Simulation summary

Crystal & Space group & Case & Functional & Remark & Result \\
\hline
SrPb2O2Se & P21/m & - & DFT (r2SCAN) & - & per-axis rms displacement of Sr atoms from equilibrium at 0 K 0.044 Å; per-axis rms displacement of Pb atoms from equilibrium at 0 K 0.037 Å; per-axis rms displacement of O atoms from equilibrium at 0 K 0.060 Å; per-axis rms displacement of Se atoms from equilibrium at 0 K 0.054 Å \\
Fm$\bar{3}$m NaI(100)/Pm$\bar{3}$m KHgF$_{3}$(100) interface & - & - & r2SCAN+rVV10 & - & W$_{sep}$ 0.911 J/m^2; minimum interfacial distance 2.24 Å; interfacial dipole shift 0.934 eV \\
CaAu$_{2}$Bi & No. 38 & - & DFT (r2SCAN) & - & volume per atom 24.5 Å³/atom \\
WAlInO6 & P-31c, no. 163 & +1% biaxial strain in the (0001) plane & DFT-PBEsol & - & volume per atom 11.1 Å³/atom \\
SrCrNpO$_{6}$ & No. 163 & - & r2SCAN shifted to the HSE06 gap & - & refractive index for 589 nm light polarised normal to the c axis 2.31; real part of the refractive index for E ∥ c at 589 nm 2.02 \\
Fm$\bar{3}$m K$_{2}$O(111)/P$\bar{6}$m2 GaSe(0001) interface & - & - & r2SCAN+rVV10 with HSE06 band edges & - & valence band offset ΔE$_{v}$ (positive if lower in GaSe) 0.891 eV; conduction band offset ΔE$_{c}$ (positive if lower in GaSe) 2.33 eV \\
amorphous Zn$_{23.2}$Ga$_{16.7}$Hf$_{3.9}$O$_{56.1}$ & - & - & r2SCAN+rVV10 & a learned potential made the glass & average Born effective charge of Ga 2.90 e; average Born effective charge of Hf 4.79 e; average Born effective charge of O -2.08 e; average Born effective charge of Zn 2.12 e \\
La$_{4}$PCl$_{5}$ & No. 12 & - & hybrid DFT (HSE06) & - & computed energy gap 0.00 eV \\
Ba$_{2}$(CN$_{2}$)BrCl & No. 8 & - & r2SCAN+rVV10 & - & principal component of the electric field gradient at the carbon site -4.07 ×10²¹ V/m²; EFG asymmetry parameter η at the C site 0.03; principal component of the electric field gradient at the bromine site 0.31 ×10²¹ V/m²; EFG asymmetry parameter η at the Br site 0.26; abs(C$_{Q}$) for Br 2.28 MHz; Br NQR frequency ν$_{NQR}$ (highest line) 1.15 MHz \\
Ba2Pd4ZnIn3 & P-4m2 & - & DFT (r2SCAN) & - & hyperbolic bandwidth 0.00 eV; mean ε2 over 800–2500 nm (interband only, no Drude term) 33 \\
TaNbPt$_{14}$ & No. 123 & - & DFT (r2SCAN) & - & N(E$_{F}$) including spin-orbit coupling 0.85 per eV per atom; cohesive energy E$_{c}$ including the spin-orbit interaction 5.77 eV/atom \\
Mg$_{2}$HgTe$_{3}$ & No. 9 & lithium atom occupying a magnesium lattice site, Wyckoff position 4a (0.0, 0.25, 0.5) & r2SCAN+rVV10 with HSE06 band edges & further charges may be stable & transition level (−/+) above E$_{v}$ 0.14 eV; transition level (−/+) below E$_{c}$ 1.94 eV \\
Na$_{2}$CrCl$_{4}$ & No. 14 & - & r2SCAN+U & - & magnetic moment per atom 0.00 Bohr magnetons per atom \\
Y$_{3}$CuGa$_{2}$Al$_{3}$ & No. 157 & neutral aluminum monovacancy, 27-atom cell, chemical potentials of the pure elements & hybrid DFT (HSE06) & doubtful: it includes the strain energy of another functional's geometry & defect formation enthalpy ΔH$_{f}$ 1.81 eV \\
NbBrCl$_{3}$ & No. 12 & - & r2SCAN+rVV10 & - & DOS effective mass m$_{d}$* of the conduction band 2.7 m₀; CB effective density of states at 300 K 1.1e+20 cm^-3; energy separation to the next conduction band 0.30 eV; valence-band hole effective mass 27 m₀; hole DOS effective mass 21 m₀; effective density of states at the valence band edge at 300 K 2.3e+21 cm^-3 \\
Cs2LiAuF6 & I4/mmm & +4.5% shear strain between [110] and [001] & DFT (r2SCAN) & - & lowest optical-branch frequency at the BZ center (negative for an imaginary mode) 54.99 cm⁻¹; average electronic part of the relative permittivity 2.572; n$_{∞}$ (orientational average) 1.604 \\
U(HPO$_{3}$)$_{2}$ & No. 164 & - & r2SCAN+rVV10 & - & distance to the convex hull 6 meV/atom; atomisation energy per atom 5.44 eV/atom; density 4.44 g/cc; formation energy E$_{f}$ calculated with spin–orbit coupling (SOC) -2.269 eV/atom \\
MgCo2F6 & R3 & - & r2SCAN+U & - & ∂E$_{g}$/∂p -22.3 meV/GPa; computed volume deformation potential of the band gap a$_{V}$ 1.56 eV; computed volume deformation potential of the minimum direct band gap 1.53 eV; d(log moment)/d(log volume) 0.02; inverse volume compressibility 69.7 GPa \\
Ba3SnP3 & P21/c & at 600 K & r2SCAN+rVV10 & - & upper cut-off frequency enclosing 50% of the integrated spectral thermal conductivity κ(ω) for 100 nm grains 30 cm⁻¹; upper cut-off frequency enclosing 90% of the integrated spectral thermal conductivity κ(ω) for 100 nm grains 101 cm⁻¹ \\
GdTlPo$_{2}$ & No. 166 & - & r2SCAN+rVV10 shifted to the HSE06 gap & - & computed blueshift of the absorption onset from the bandgap 0.79 eV; threshold energy for direct absorption of 10 per micrometer 2.30 eV; direct-transition absorption coefficient α(589 nm) 7.3 per μm; photovoltaic efficiency limit of a 0.5 μm film from direct optical transitions 13.7 % \\
Ba$_{2}$ThP$_{2}$N$_{6}$ & No. 166 & - & r2SCAN shifted to the HSE06 gap & - & refractive index in the long-wavelength limit 2.22; ε$_{inf}$ 4.92; n at 589 nm 2.30; long-wavelength birefringence 0.251; birefringence at a wavelength of 589 nm 0.294; Abbe number 21 \\
TlCdTeCl & P3m1 & - & hybrid DFT (HSE06) & - & computed smallest valence-to-conduction band separation at the same k-point 2.52 eV; computed band gap including spin-orbit coupling 2.18 eV; computed lowest direct bandgap including spin-orbit interaction 2.18 eV \\
Sr$_{2}$PdPt$_{3}$In$_{4}$ & No. 115 & - & DFT (r2SCAN) & - & N(E$_{F}$) 0.47 per eV per atom \\
MgCu$_{2}$Sn & No. 123 & - & DFT-PBEsol & - & volume per atom 15.9 Å³/atom \\
LuCu$_{6}$O$_{8}$I & No. 225 & - & DFT (r2SCAN) & - & magnetic moment per atom 0.25 Bohr magnetons per atom \\
Ta$_{8}$Tc & No. 139 & - & r2SCAN+rVV10 & - & bulk modulus 219 GPa \\
Mg$_{5}$Al$_{2}$ & No. 12 & - & DFT (r2SCAN) & - & hyperbolic bandwidth 0.00 eV; mean ε2 over 800–2500 nm (interband only, no Drude term) 67 \\
CaCu2Al10 & Fmmm & - & DFT (r2SCAN) & - & R at λ = 450 nm 78 %; R at λ = 550 nm 77 %; R at λ = 633 nm 77 %; R at λ = 650 nm 78 % \\
CaScAu$_{2}$ & No. 123 & - & DFT (r2SCAN) & - & small-sphere absorption in water over the 400–700 nm range 29 μm²/μm³; small-sphere absorption in water over the 700–1350 nm range 6.7 μm²/μm³ \\
TaRuGa & No. 189 & - & DFT (r2SCAN) & - & N(E$_{F}$) 0.26 per eV per atom \\
ZnV$_{2}$Se$_{4}$ & No. 141 & - & DFT (r2SCAN) & - & magnetic moment per atom 0.57 Bohr magnetons per atom \\
Pm$\bar{3}$m YPt$_{3}$(110)/I4/mcm Cr$_{5}$B$_{3}$(101) interface & - & - & r2SCAN+rVV10 & - & W$_{sep}$ 4.69 J/m^2; minimum interfacial distance 2.02 Å; contact potential 0.422 eV \\